With r2SCAN, we obtain for InCuAg2 in I-4m2 (remark: without LO-TO splitting) an ω_max(Γ) of 167 1/cm. Calculations on Na2Te in Fm-3m with PBEsol+D3(BJ) (remark: without LO-TO splitting) yield an ω_max(Γ) of 167 1/cm. With PBEsol, we obtain for Ru2CaGe2 in I4/mmm (remark: without LO-TO splitting) an ω_max(Γ) of 287 1/cm. With r²SCAN+rVV10, we obtain for KSbSe2 in C2/c (remark: without LO-TO splitting) an ω_max(Γ) of 219 1/cm. Calculations on SnAuPd in I4/mmm with PBEsol (remark: without LO-TO splitting) yield an ω_max(Γ) of 170 1/cm. Calculations on VTaHfC2 in R3m with PBEsol (remark: without LO-TO splitting) yield an ω_max(Γ) of 669 1/cm. With r2SCAN, we obtain for TiTaW2 in P4/mmm (remark: without LO-TO splitting) an ω_max(Γ) of 268 1/cm. Calculations on CdBiSe2Cl in C2/m with r²SCAN+rVV10 (remark: without LO-TO splitting) yield an ω_max(Γ) of 210 1/cm. Calculations on antifluorite K2S with PBEsol (remark: without LO-TO splitting) yield an ω_max(Γ) of 168 1/cm. With MACE-MPA-0 (machine-learned potential), we obtain for CoAl in Pm-3m (on the lattice of IrAl) (remark: without LO-TO splitting) an ω_max(Γ) of 199 1/cm. Calculations on B2 AlRu with PET-OMat-S (machine-learned potential) (remark: without LO-TO splitting) yield an ω_max(Γ) of 305 1/cm. With PBEsol, we obtain for CaAl2Si2-type Mg2BaAs2 (remark: without LO-TO splitting) an ω_max(Γ) of 266 1/cm.